First-principles data

crystal  symmetry  system  theory  remark  result  lab value
intermetallic ZrNiAuAl  P6_3mc  -  DFT-r2SCAN  -  average interband contribution to Im(ε) in the 800–2500 nm range 23  -
CaMg3Se4  Cm  at 1 GPa  DFT-PBEsol  -  min. optical phonon freq. at Γ (imag. as negative) 63.26 1/cm; ε∞ (isotropic average) 5.195; polarization-averaged long-wavelength refractive index 2.279  -
manganese scandium chloride (MnScCl5)  C2/c  -  r²SCAN+U+rVV10  -  modulus of the scandium nuclear quadrupole coupling e²Qq/h 7.19 MHz; highest nuclear quadrupole resonance frequency of scandium 1.47 MHz  -
Li2KICl2  I-42m  in the Li2TlICl2 lattice  rMS-RPBEl  doubtful  directional harmonic mean hole mass ⟨1/mh*⟩⁻¹ 2.527 m0  -
tantalum iron germanide (TaFeGe)  P6_3mc  -  PBEsol+DMFT  -  highest long-lived on-site d-electron moment in the paramagnetic (PM) phase 0.736 μB; max. d-shell μ_inst 1.845 μB  -
Nb3Ba deposited on SiO2  -  -  r²SCAN with HSE06 band edges  a learned potential made the glass; doubtful  hole Schottky barrier 6.283 eV  -
In2Ga  C2/m  -  DFT-r2SCAN  -  Ga 4p electron count per atom (filled states) 1.7; centroid of the occupied Ga 4p PDOS (EF = 0) -3.70 eV  -
CaCrO(PO4)  C2/c  -  r²SCAN+U  -  B/G 2.37; longitudinal speed of sound 7.31 km/s; transverse sound velocity 3.80 km/s; Debye-averaged speed of sound 4.25 km/s; Debye temperature TD 565 K; minimum lattice contribution to the thermal conductivity 1.7 W/m·K  -
Rb2MgHf2O6  R-3  -  r²SCAN shifted to the HSE06 gap  -  refractive index for 589 nm light polarised normal to the c axis 1.85; real part of the refractive index for E ∥ c at 589 nm 1.76  -
AgGa0.367In0.633O2  R-3m  random solid solution  DFT-HSE06  -  theoretical energy gap 1.71 eV  -
RbNa(NH2)2  Pnma  -  DFT-r2SCAN  -  r²SCAN energy gap without spin-orbit interaction 2.68 eV  -
copper cobalt aluminum oxide (CuCoAlO4)  P4_122  -  DFT-HSE06  -  theoretical energy gap 2.52 eV  -
nickel manganese oxide (NiMn4O8)  C2/m  -  r²SCAN+U  -  modulus of rigidity (G) 61.6 GPa; Young's modulus 153 GPa; Poisson ratio (ν) 0.24; density 4.63 g/cm^3; incompressibility K 88.7 GPa; universal anisotropy index A^U 2.2  -
sodium samarium bromide (Na3SmBr6)  R-3  Sm-site Hf (Hf_{Sm})  r²SCAN+rVV10 with HSE06 band edges  4f levels left out  (+/0) defect level above the top of the valence band 3.91 eV; (+/0) defect level below the bottom of the conduction band 1.68 eV; (0/-) defect level above the top of the valence band 5.29 eV; (0/-) defect level below the bottom of the conduction band 0.30 eV  -
sodium chromium titanium sulfide (Na3Cr3TiS8)  R-3m  -  DFT-r2SCAN  -  mh* (ab plane) 1.1 m0; mh* (∥ c) 22 m0  -
lanthanum iron iridium silicide (LaFeIrSi2)  C2  -  DFT-PBEsol  -  N(E) within ~0.4 eV of EF 0.548 states/eV per atom; ΔE relative to the I-4m2 configuration -3.175 meV/atom  -
ZnTeO3  Pbca  -  DFT-HSE06  -  theoretical energy gap 4.91 eV  -
Rb6H2I3Br  C2/m  -  r²SCAN+rVV10  -  Rb 4p electron count per atom (filled states) 6.0; Rb 4p-band center vs. VBM (occupied states) -10.38 eV; H 1s electron count per atom (filled states) 1.6; H 1s-band center vs. VBM (occupied states) -0.12 eV; I 5p electron count per atom (filled states) 5.7; I 5p-band center vs. VBM (occupied states) -1.36 eV  -
intermetallic Co3Ni  P-6m2  (0001) biaxial strain, ε∥ = +1%, ε⊥ = 0  DFT (LDA)  -  magnetic moment per atom 1.32 μB per atom  -
strontium manganese indium chloride (SrMnInCl5)  C2/c  -  r²SCAN+U+rVV10  -  Cl 3p-band center vs. VBM (occupied states) -2.42 eV  -
scandium ruthenium rhodium silicide (Sc3RuRh2Si3)  Amm2  -  DFT-r2SCAN  -  bulk resistivity times mean free path along the axis where the product is largest 83.0 ×10⁻¹⁶ Ω m²  -
Sr2Ru3O10  P-1  -  DFT-HSE06  -  theoretical energy gap 1.50 eV  -
Mo3Ti deposited on ZrO2  -  -  r²SCAN with HSE06 band edges  a learned potential made the glass; doubtful  hole Schottky barrier 3.918 eV  -
LaMnSiO5  C2/c  -  DFT-r2SCAN  -  density 5.18 g/cm^3; formation energy ΔEcp relative to the most competing phases 4 meV/atom; cohesive energy per atom 6.31 eV/atom  -
amorphous Si76Sr24 oxide  -  -  r²SCAN+rVV10  a learned potential made the glass; this method failed its lab check; its conductivities tend to be low  AF thermal conductivity at room temperature 0.730 W/m·K; heat diffusivity at room temperature 0.404 mm²/s  -
SrNi4Sb12  Im-3  121Sb Mössbauer spectrum  DFT-r2SCAN  -  Sb Mössbauer isomer shift with respect to InSb -1.73 mm/s; eQV_zz(Sb) 3.77 mm/s; main component Vzz of the EFG tensor at Sb -8.60 ×10²¹ V/m²; quadrupole asymmetry parameter for antimony 0.57  -
P-3m1 Sb2Te (0001)/Fm-3m K2SiF6 (111) interface  -  -  r²SCAN+rVV10  -  minimum atom–atom distance between film and substrate 3.41 Å; interface dipole 0.28 eV  -
BaCeO3  Pnma  -  DFT-r2SCAN  -  E_hull 0.0 meV/atom; cohesive energy per atom 6.33 eV/atom; density 6.30 g/cm^3  density = 6.355 g/cm³ (perovskite type, X-ray cell volume)
intermetallic Sc4NbRu5  P4/mmm  -  DFT-r2SCAN  -  formation enthalpy -0.59 eV/atom  -
TbPd2Ge  Pnma  -  DFT-r2SCAN  -  mean Tb Bader volume 16.6 Å³; mean Pd Bader volume 20.0 Å³; mean Ge Bader volume 16.4 Å³  -
Cr3H9S2O15  P1  -  r²SCAN+U+rVV10 shifted to the HSE06 gap  -  direct-transition absorption onset at α = 1 × 10⁴ cm⁻¹ 5.24 eV; theoretical absorption edge offset above Eg 0.39 eV; direct-transition absorption onset at α = 10 × 10⁴ cm⁻¹ 6.14 eV; α_dir(589 nm) 0.00 per μm; ideal solar cell efficiency for a 0.5 μm thick absorber with direct absorption only 0.0 %  -
Y4Pd12In  Im-3m  -  DFT-r2SCAN  -  free-carrier plasma frequency 3.14 eV; r.m.s. Fermi speed 6.67 ×10⁵ m/s; ρλ 35.1 ×10⁻¹⁶ Ω m²  -